## cubic InAs [Pa-3]
GFN1-xTB (tight binding) results
unit cell volume: 385.1 Å³
number of formula units Z: 8

## rhombohedral AuTlO2 [R-3m]
PET-MAD-S 1.6 (machine-learned potential) results
unit cell volume (hexagonal axes, 12 atoms): 175.0 Å³
volume per atom: 14.58 Å³

## tetragonal Pb3ZnS4 [P4/mmm]
r2SCAN results
unit cell volume (Z = 1): 197.9 Å³

## tetragonal CsPd4Ga3 [P4/mmm]
r²SCAN+rVV10 results
conventional cell volume (Z = 1): 172.3 Å³
volume per atom: 21.54 Å³

## Sn4S2Se5Te [P3m1]
rev-vdW-DF2 results
unit-cell volume: 313.2 Å³
number of formula units Z: 1

## cubic AlSe [Fm-3m]
MACE-MPA-0 (machine-learned potential) results
cell volume V (Z = 4): 162.4 Å³

## monoclinic Ba2BiTaO6 [C2/m]
HSE06 results
cell volume: 313.6 Å³
number of atoms in the cell: 20
volume per atom: 15.68 Å³

## cubic Sr2RuAlO6 [Fm-3m]
MS1 results
remark: not the ground state
conventional cell volume: 463.8 Å³
number of formula units Z: 4

## Nb [Im-3m]
r2SCAN results
cell volume V: 36.03 Å³
number of atoms in the cell: 2

## tetragonal C3Si5 [P-4m2]
PET-OMAD-S (machine-learned potential) results
unit cell volume (8 atoms): 97.50 Å³
volume per atom: 12.19 Å³

## A15 Cr3Si
PBEsol results
conventional cell volume: 89.02 Å³
number of atoms in the cell: 8

## tetragonal PtCu3As2 [P-4m2]
WC results
volume of the conventional unit cell (Z = 1): 88.87 Å³